First-principles data

Hf2SbTe2 (R-3m) / r2SCAN+rVV10 / DOS at EF with SOC 0.35 per eV per atom
La7Bi3N2 (I4/mmm) / r2SCAN+rVV10 / DOS at EF with SOC 0.83 per eV per atom
Ba4SrIr3O12 (C2/m) / r²SCAN / DOS at EF with SOC 0.45 per eV per atom
VPd3Pt3 (P63/m) / r²SCAN / DOS at EF with SOC 0.71 per eV per atom